HISS predicts that a (110) film of TiRh₈ (roughly 11 Å in thickness, a {100} face of the cubic parent, outermost rhodium substituted with palladium) has a density of states within about 0.2 eV of the Fermi energy of 0.488 states/eV per atom. r²SCAN+U predicts that Bi₂NiMnO₆ (bismuth nickel manganese oxide) (space group R3) has a valence band effective density of states Nv at 300 K of 2.7e+20 cm⁻³, a separation of the two highest valence bands in the VBM spin channel of 0.15 eV and an energy separation between the spin-up and spin-down valence-band maxima of 0.09 eV.